{"formula": "Ni4Zr3Ge4", "sg": "Immm, #71", "case": "free holes", "xc": "r2SCAN+SOC", "remark": "The undoped crystal's own electrons and holes change the coefficient by 10 μV/K or more up to 10²⁰ per cm³ at 300 K, up to 10²¹ at 600 K and up to 10²¹ at 900 K, and the second set's often at heavier doping and lower temperature too. Those values hang on the overlap, and on giving electrons and holes the same relaxation time. HSE06 gives these bands no gap", "maximum S²σ/τ at 300 K [×10¹⁰ W/(m K² s)]": 3.6, "maximum S²σ/τ at 600 K [×10¹⁰ W/(m K² s)]": 5.5, "maximum S²σ/τ at 900 K [×10¹⁰ W/(m K² s)]": 3.4}
{"formula": "ordered AlSb0.625As0.375", "sg": "R3, #146", "xc": "LDA", "remark": "doubtful: it includes the strain energy of another functional's geometry", "ΔHf [eV per atom]": -0.16}